crystal	space group	functional	hole effective mass along [010] [m₀]	hole effective mass at 11° from [101] [m₀]	hole effective mass at 13° from [10−1] [m₀]
monoclinic Cs5OsO6	C2/m	r2SCAN	16	18	20